Computed values

Q: What does r²SCAN give for LiPSO6 (P1)?
A: The enthalpy of formation is -1.84 eV per atom.

Task: estimate the r²SCAN+rVV10 result for Ti2O3(CNO)2 (Cm).
Answer: enthalpy of formation -1.29 eV per atom

Q: What does r²SCAN give for pyrophanite (MnTiO3)?
A: The enthalpy of formation is -2.83 eV per atom.
As measured, it has a formation enthalpy of -1354 kJ/mol (298 K).

Q: What does r²SCAN+rVV10 give for MoIn5Se2 (No. 164)?
A: The enthalpy of formation is -0.27 eV per atom.

Q: What does r²SCAN+rVV10 give for BiAlSe3 (No. 40)?
A: The enthalpy of formation is -0.69 eV per atom.

Q: What does PBE give for CsCl-type ZrOs?
A: The enthalpy of formation is -0.57 eV per atom.

Task: estimate the BEEF-vdW result for Mg3ZnTe4 (No. 215).
Answer: enthalpy of formation -0.72 eV per atom

Task: estimate the r²SCAN+U result for CoMnIn2O6 (No. 146).
Answer: enthalpy of formation -1.76 eV per atom

Task: estimate the LDA result for CsCl-type RuSi (Pm-3m).
Answer: enthalpy of formation -0.68 eV per atom
Measurements on RuSi (phase not stated) find a formation enthalpy of -67 kJ/mol (298 K).

Task: estimate the r²SCAN result for Zr3Co3Zn3H2 (No. 189).
Answer: enthalpy of formation -0.30 eV per atom

Task: estimate the PET-OMAD-S (machine-learned potential) result for TiTaWAl5 (No. 123).
Answer: enthalpy of formation -0.21 eV per atom

Task: estimate the r²SCAN+rVV10 result for Ca3Th3Sb2Se6 (No. 146).
Answer: enthalpy of formation -1.81 eV per atom

Q: What does PBE+D3(BJ) give for coloradoite (HgTe)?
A: The enthalpy of formation is -0.20 eV per atom.
When it is measured, the formation enthalpy is -32.2 kJ/mol (cubic, 298 K).

Task: estimate the HSE06+D3 result for B3SeS4 (P21/m).
Answer: enthalpy of formation -0.38 eV per atom

Q: What does r²SCAN give for Li2SnS2 (P-3m1)?
A: The enthalpy of formation is -1.02 eV per atom.

Q: What does PBEsol give for MoIrCo2 (No. 123)?
A: The enthalpy of formation is -0.12 eV per atom.

Q: What does r²SCAN give for Ba3Ge4 (No. 71)?
A: The enthalpy of formation is -0.64 eV per atom.

Q: What does r²SCAN+U give for Li2CoGaO4 (P63mc)?
A: The enthalpy of formation is -1.94 eV per atom.

Q: What does PBE give for WC-type VN (No. 187)?
A: The enthalpy of formation is -1.16 eV per atom.
Experimentally, VN (Fm-3m) has a formation enthalpy of -52 kcal/mol (298 K).

Q: What does r²SCAN give for TiBeSi (Pnma)?
A: The enthalpy of formation is -0.59 eV per atom.

Q: What does r²SCAN give for LaYCl6 (No. 11)?
A: The enthalpy of formation is -2.69 eV per atom.

Task: estimate the PBE result for CsHo2CuSe4 (No. 63).
Answer: enthalpy of formation -1.49 eV per atom

Task: estimate the r²SCAN+rVV10 result for LaVSe4 (No. 187).
Answer: enthalpy of formation -0.95 eV per atom

Q: What does r²SCAN+rVV10 give for AgZn2InTe4 (I-42m)?
A: The enthalpy of formation is -0.42 eV per atom.

Q: What does r²SCAN give for InGa2AsTe3 (No. 8)?
A: The enthalpy of formation is -0.39 eV per atom.

Task: estimate the r²SCAN result for CsTbCdSe3 (No. 63).
Answer: enthalpy of formation -1.62 eV per atom

Q: What does r²SCAN give for Mn2NiSi6 (No. 65) (no spin)?
A: The enthalpy of formation is -0.21 eV per atom.

Task: estimate the r²SCAN+U result for Ni2CrSbO6 (No. 146).
Answer: enthalpy of formation -1.69 eV per atom

Task: estimate the vdW-DF3-opt2 result for LiHS (No. 40).
Answer: enthalpy of formation -0.81 eV per atom
Measurements on LiHS (phase not stated) find a formation enthalpy of -254.4 kJ/mol.

Task: estimate the HSE06 result for defect chalcopyrite CdGa2Se4 (I-4).
Answer: enthalpy of formation -0.75 eV per atom

Q: What does r²SCAN give for Zr2VGe3Sb3 (No. 129)?
A: The enthalpy of formation is -0.47 eV per atom.

Q: What does r²SCAN+rVV10 give for GaTeBr (No. 58)?
A: The enthalpy of formation is -0.67 eV per atom.